DFT results

compound & space group & method & remark & result \\
\hline
PbZrO3 & P4mm & PET-MAD-S 1.6 (machine-learned potential) & - & cell volume V 72.98 Å³; number of formula units Z 1 \\
SnMgCa$_3$Te$_5$ & P6$_3$mc & r2SCAN+rVV10 & - & cell volume V (Z = 2) 617.2 Å³ \\
AuTi$_4$AsC$_2$ & P$\bar{6}$m2 & PBEsol & - & cell volume V (Z = 1) 105.7 Å³ \\
Ir$_2$Zr$_2$Ca & Fmmm & PBEsol & - & cell volume V 438.4 Å³; number of formula units Z 4 \\
SnTiBa$_2$O$_6$ & Pmm2 & MACE-MPA-0 (machine-learned potential) & - & cell volume V (10 atoms) 140.0 Å³ \\
ordered K$_{1.5}$Na$_{1.5}$Sb & P2$_1$/m & r2SCAN+rVV10 & - & cell volume V (16 atoms) 558.7 Å³ \\
GaZn$_2$AuLa & I$\bar{4}$m2 & r²SCAN & - & cell volume V (10 atoms) 201.4 Å³; volume per atom 20.14 Å³ \\
hexagonal close-packed elemental tantalum & - & MS2 & - & cell volume V (2 atoms) 36.16 Å³ \\
C$_{12}$H$_8$MnN$_2$O$_4$ & C2/c & r2SCAN+rVV10 & - & cell volume V (108 atoms) 1039 Å³ \\
Li6PbCd2O6 & R-3 & r²SCAN & - & cell volume V (hexagonal axes) 485.5 Å³; number of atoms in the cell 45; volume per atom 10.79 Å³ \\
Ni$_4$Pt$_3$Fe & Immm & EAM (force field) & - & cell volume V (Z = 2) 193.3 Å³; volume per atom 12.08 Å³ \\
TaLiO$_2$F$_2$ & P4/nmm & r2SCAN+rVV10 & - & cell volume V 131.3 Å³; number of atoms in the cell 12 \\
chalcopyrite AISe & I$\bar{4}$2d & r²SCAN & - & cell volume V (Z = 4) 449.1 Å³ \\
InCu$_2$AgPd$_2$ & P$\bar{6}$m2 & SevenNet-l3i5 (machine-learned potential) & - & cell volume V (6 atoms) 93.57 Å³ \\
MnFe2Al3 & Cmmm & HSE06 & - & cell volume V (12 atoms) 166.4 Å³ \\
K2NaCr3H12 & C2/c & r2SCANh & - & cell volume V 810.7 Å³; number of formula units Z 4 \\
SnCuRhTi & F$\bar{4}$3m & LDA & - & cell volume V (16 atoms) 235.8 Å³ \\
InRu$_2$Hf & Immm & r²SCAN & - & cell volume V 132.5 Å³; number of formula units Z 2 \\
Si$_2$CGe & R3m & MACE-MPA-0 (machine-learned potential) & doubtful: it relaxed to a cell whose proportions differ from the given one's by over 8% & cell volume V (hexagonal axes, 12 atoms) 178.0 Å³; volume per atom 14.83 Å³ \\
TiAl$_3$Na$_2$Cs$_3$F$_{18}$ & R3m & r²SCAN & - & cell volume V (hexagonal axes) 1430 Å³; number of atoms in the cell 81 \\
ZnRh$_5$Sc$_4$ & P4/mmm & r²SCAN & - & cell volume V 158.3 Å³; number of formula units Z 1; volume per atom 15.83 Å³ \\
Nb$_2$BiO$_6$F & Imma & r²SCAN & - & cell volume V 572.8 Å³; number of formula units Z 4 \\
W$_2$O$_3$I$_4$ & C2/m & rVV10 & - & cell volume V (36 atoms) 946.2 Å³; volume per atom 26.28 Å³ \\
CSi4 & Imm2 & r²SCAN & - & cell volume V (Z = 4) 311.1 Å³ \\